Calculations on the trigonal HfSe₂(0001)/hexagonal ZnO(0001)A interface with r2SCAN+rVV10 yield a work of interfacial separation of 1.08 J m-2, a minimum interfacial distance of 1.83 angstrom and an interface dipole (ID) of 0.565 eV.
With r2SCAN+rVV10, we obtain for the trigonal SrMg₂As₂(0001)/orthorhombic Na₂S₅(110) interface a work of interfacial separation of 0.49 J m-2, a minimum interfacial distance of 2.30 angstrom and an interface dipole (ID) of 0.54 eV.
Calculations on the tetragonal NbP(101)/orthorhombic BiInO₃(010) interface with r2SCAN+rVV10 (remark: this method failed a lab check: work of separation) yield a work of interfacial separation of 2.50 J m-2.
Calculations on K(110) on a HfSi(210) (FeB structure) substrate with r2SCAN+rVV10 yield a work of separation (WoS) of 0.88 J m-2, a wetting angle of 0 deg and an interfacial separation of 2.60 angstrom.
Calculations on the monoclinic PrNbO₄(110)/rock-salt CdO(100) interface with r2SCAN+rVV10 yield a work of interfacial separation of 0.97 J m-2, a minimum interfacial distance of 2.27 angstrom and an interface dipole (ID) of -0.41 eV.
Calculations on Pm-3m SrTiO3(110) on F-43m ZnS(110) with r2SCAN+rVV10 yield a work of interfacial separation of 1.06 J m-2, a minimum interfacial distance of 2.02 angstrom and an interface dipole (ID) of -1.25 eV.
With r2SCAN+rVV10, we obtain for the tetragonal Zr₂Ni(110)/cubic CdSe(100) interface (remark: this method failed a lab check: work of separation) a work of interfacial separation of 2.57 J m-2.
Calculations on the cubic RbF(100)/orthorhombic BaZnOS(010) interface with r2SCAN+rVV10 yield a work of interfacial separation of 0.449 J m-2, a minimum interfacial distance of 2.65 angstrom and an interface dipole (ID) of -2.29 eV.
With r2SCAN+rVV10, we obtain for the hexagonal NbN(10-11)/B2 HoMg(100) interface a work of interfacial separation of 3.25 J m-2, a minimum interfacial distance of 2.50 angstrom and a junction contact potential of 0.494 eV.
With r2SCAN+rVV10, we obtain for the hexagonal TaB₂(10-12)/tetragonal CdGeAs₂(101) interface (remark: this method failed a lab check: work of separation) a work of interfacial separation of 2.32 J m-2.
With r2SCAN+rVV10, we obtain for the hexagonal TaB₂(10-11)/cubic FeNi₃(110) interface a work of interfacial separation of 3.76 J m-2, a minimum interfacial distance of 1.90 angstrom and a junction contact potential of 0.07 eV.
With r2SCAN+rVV10, we obtain for I41/a ZrGeO4(001) on F-43m BAs(110), fit 2 a work of interfacial separation of 1.41 J m-2, a minimum interfacial distance of 1.39 angstrom and an interface dipole (ID) of -0.489 eV.
Calculations on the cubic RuAl(100)/sulvanite-type Cu₃VSe₄(100) interface with r2SCAN+rVV10 (remark: this method failed a lab check: work of separation) yield a work of interfacial separation of 2.40 J m-2.
Calculations on Fddd TiGe2(001) on Pnnm FeP2(001), fit 3 with r2SCAN+rVV10 (remark: this method failed a lab check: work of separation) yield a work of interfacial separation of 2.96 J m-2.
With r2SCAN+rVV10, we obtain for the C49 ZrSi₂(010)/NaCl-type ThSe(100) interface a work of interfacial separation of 2.18 J m-2, a minimum interfacial distance of 2.80 angstrom and a junction contact potential of 2.39 eV.
With r2SCAN+rVV10, we obtain for the tetragonal V₈N(110)/cubic NiAl(110) interface a work of interfacial separation of 3.63 J m-2, a minimum interfacial distance of 2.30 angstrom and a junction contact potential of -0.89 eV.
With r2SCAN+rVV10, we obtain for the orthorhombic IrSi(010)/cubic NbC(100) interface a work of interfacial separation of 2.50 J m-2, a minimum interfacial distance of 2.00 angstrom and a junction contact potential of 1.21 eV.
Calculations on the orthorhombic TiGe₂(010)/rhombohedral MgPdF₆(0001) interface with r2SCAN+rVV10 (remark: this method failed a lab check: work of separation) yield a work of interfacial separation of 2.63 J m-2.
With r2SCAN+rVV10, we obtain for CuPd(110) on an OsO₂(101) (rutile structure) substrate a work of separation (WoS) of 2.00 J m-2, a min(W_sep, 2γ_metal) of 2.00 J m-2, a wetting angle of 89 deg and an interfacial separation of 1.76 angstrom.
With r2SCAN+rVV10, we obtain for the zircon-type HfSiO₄(110)/tetragonal TeO₂(101) interface a work of interfacial separation of 0.580 J m-2, a minimum interfacial distance of 2.05 angstrom and an interface dipole (ID) of 0.732 eV.
With r2SCAN+rVV10, we obtain for the body-centered tetragonal In(001)/cubic Bi₄Si₃O₁₂(100) interface (remark: this method failed a lab check: work of separation) a work of interfacial separation of 0.812 J m-2.
With r2SCAN+rVV10, we obtain for the cubic ZnSe(111)A/trigonal CaZn₂As₂(0001) interface a work of interfacial separation of 0.86 J m-2, a minimum interfacial distance of 2.59 angstrom and an interface dipole (ID) of -0.21 eV.